Simulation summary

ZrRuTe in F-43m | r²SCAN | slope of ω(P) for the highest-energy phonon 3.0 cm-1/GPa | Grüneisen parameter γi of the highest-wavenumber mode 2.12 | lowest mode Grüneisen constant from 50 cm-1 upwards 1.94 | bulk modulus of elasticity 151 GPa
LiBeAs in P4/nmm, 300 K | r²SCAN | frequency at 50% cumulative lattice thermal conductivity for 100 nm grains 110 cm^-1 | frequency at 90% cumulative lattice thermal conductivity for 100 nm grains 178 cm^-1
IrRh5Al8 in P2/m | PET-MAD-S 1.6 (machine-learned potential) | bulk modulus 159 GPa
Lu4N2S3 in C2/m | r²SCAN | r²SCAN bandgap excluding SOC 1.72 eV
tetragonal InGaSb2 (100) [zincblende (110)]/TiO2 (110) [P4_2/mnm] | r2SCAN+rVV10 with HSE06 band edges | ΔEv (film relative to the substrate) 3.16 eV | ΔEc (film relative to the substrate) -0.10 eV
α-europium(II) metaborate | HSE | electronic dielectric constant 2.86 | real part of the refractive index 1.69 | birefringence Δn 0.128 | sub-bandgap reflectance 0.066 | clamped-ion polarisability 7.80 Å³ per formula unit
LiCa7Ge3H3 in Pnma, nitrogen substituting for germanium (N_{Ge}), 4c position, (x, y, z) = (0.39, 0.25, 0.42), growth chemical potentials minimizing the defect's E_form | r2SCAN with HSE06 band edges | ΔHf (EF = E_VBM + Eg/2) 1.10 eV
NiPd4Se in C2/m, using the Pd4PtSe cell parameters | HSE | calculated bandgap energy 0.00 eV
Mg4Pt2In5 in P2/m | r²SCAN | density of electronic states at εF 0.33 per eV per atom
Ti2VGa2 in P4/mbm | r²SCAN | plasma frequency ωp 1.93 eV | Fermi-surface rms average of vF 2.27 ×10⁵ m/s | product of resistivity and mean free path 32.8 ×10⁻¹⁶ Ω m² | smallest intraband plasma frequency 1.60 eV | highest plasma frequency ωp in any direction 2.07 eV | ρ0λ along the best axis 28.7 ×10⁻¹⁶ Ω m²
Mn9S8 in Fm-3m | r²SCAN | largest on-site spin moment (sphere-integrated) 4.42 Bohr magnetons
Ca2InSi in P2_1/m | r²SCAN | density of electronic states at εF 0.38 per eV per atom
LaMgPd2P2 in P-3m1 | r²SCAN | intrinsic resistivity at 300 K 49.0 uOhm cm
Gd4U2O11 in C2 | r2SCAN+U | E_f -3.72 eV atom⁻¹
trigonal Te (10-10) on a rhombohedral Bi2GeTe4 (0001) substrate | r2SCAN+rVV10 | ideal work of separation (W_sep) 0.24 J/m² | shortest film–substrate distance 3.44 Å
SrPt2ZnGa2 in P-3m1 | r²SCAN | density of electronic states at εF 0.39 per eV per atom
Pt3Si–AlN (10-10) interface | r²SCAN | energy per unit interface area 1.60 J/m²
C11H8Cl2N2OS in P-1 | r2SCAN+rVV10 | convex hull distance ΔE_hull 301 meV/atom | cohesive energy per atom 4.99 eV atom⁻¹ | ρ_calc 1.68 g/cc
Zr3Te in P21/m | r²SCAN | density of states at the Fermi level with spin-orbit coupling 0.78 per eV per atom
C5H5Br2N3 in Pbcn | r2SCAN+rVV10 | conduction-band effective mass 2.60 m0
YScO4 in Cm, external pressure of 6 GPa | r²SCAN | lowest zone-center optical phonon frequency (negative if imaginary) 170.5 cm^-1
BaCu(SeO3)2 in C2/c | r²SCAN | E_f -1.44 eV atom⁻¹
FeAsTe in P21/c | r²SCAN | ratio of bulk modulus to shear modulus 1.19 | longitudinal wave speed cL 5.60 km/s | transverse speed of sound 3.52 km/s | Debye velocity 3.88 km/s | Debye temperature θD 441 K | lower limit of lattice thermal conductivity 1.0 W/m·K
TlCr3S5 in C2/m | r²SCAN | Curie temperature (Tc) 91 K
HfZr2In in P4/mmm | r²SCAN | elastic constant C11 153 GPa | elastic constant C12 75.6 GPa | elastic constant C13 79.5 GPa | elastic constant C33 153 GPa | elastic constant C44 82.4 GPa | elastic constant C66 72.3 GPa
FeNiRh4Al2 in P4/mmm | r²SCAN | net spin moment 0.80 Bohr magnetons per atom
TmPd2Sn in Fm-3m, (110) face | r²SCAN | WF 3.70 eV
Ba2Mg3Ag in R-3m | r²SCAN (remark: metallic, and in good metals electrons carry most of the heat) | ratio of bulk modulus to shear modulus 2.47 | longitudinal wave speed cL 3.12 km/s | transverse speed of sound 1.60 km/s | Debye velocity 1.79 km/s | Debye temperature θD 168 K | lower limit of lattice thermal conductivity 0.35 W/m·K
La3FeO7 in Cmcm | r2SCAN+U | G 53.1 GPa | E-modulus 138 GPa | ν 0.30 | ρ_calc 6.28 g/cc | K 110 GPa | universal elastic anisotropy (AU) 0.27
In3GaSe4 in Pm, 2D form, number of layers: 2 | LDA (remark: doubtful) | surface electron affinity 4.80 eV
LiTiHF6 in P1 | r²SCAN | net spin moment 0.00 Bohr magnetons per atom
zinc chromite in Fd-3m | LDA | stiffness matrix element C33 284 GPa | stiffness matrix element C44 57.3 GPa | stiffness matrix element C66 57.3 GPa